{"formula": "Ba2Ga", "sg": "C2/m", "xc": "r2SCAN", "rms Fermi velocity [10⁵ m/s]": 2.15, "ωp (E ∥ a) [eV]": 1.36, "plasma frequency along the b axis [eV]": 2.35, "ħω_p,c [eV]": 1.54, "r2SCAN plasma frequency anisotropy ωp,max − ωp,min [eV]": 0.99}
{"formula": "BaCaN4", "sg": "C2/m", "xc": "r2SCAN", "rms Fermi velocity [10⁵ m/s]": 2.02, "ωp (E ∥ a) [eV]": 0.73, "plasma frequency along the b axis [eV]": 0.49, "ħω_p,c [eV]": 0.73}
{"formula": "Ge3Si3As", "sg": "Pnma", "xc": "r2SCAN", "rms Fermi velocity [10⁵ m/s]": 5.18, "ωp (E ∥ a) [eV]": 3.75, "plasma frequency along the b axis [eV]": 3.14, "ħω_p,c [eV]": 2.67}
{"formula": "Sr2Ga3", "sg": "Cmcm", "xc": "r2SCAN", "rms Fermi velocity [10⁵ m/s]": 4.09, "ωp (E ∥ a) [eV]": 2.64, "plasma frequency along the b axis [eV]": 1.64, "ħω_p,c [eV]": 3.65}
{"formula": "LiCa4Tl3", "sg": "R-3m", "xc": "r2SCAN", "rms Fermi velocity [10⁵ m/s]": 5.56, "ωp (E ∥ a) [eV]": 3.24, "plasma frequency along the b axis [eV]": 3.24, "ħω_p,c [eV]": 3.35}
{"formula": "ReNi", "sg": "Pm-3m", "xc": "r2SCAN", "rms Fermi velocity [10⁵ m/s]": 4.05, "ωp (E ∥ a) [eV]": 7.08, "plasma frequency along the b axis [eV]": 7.08, "ħω_p,c [eV]": 7.08}
{"formula": "A15 W3Si", "xc": "r2SCAN", "rms Fermi velocity [10⁵ m/s]": 7.29}
{"formula": "Sr3ReN4", "sg": "Fmm2", "xc": "r2SCAN", "rms Fermi velocity [10⁵ m/s]": 3.19, "ωp (E ∥ a) [eV]": 2.16, "plasma frequency along the b axis [eV]": 3.15, "ħω_p,c [eV]": 2.30}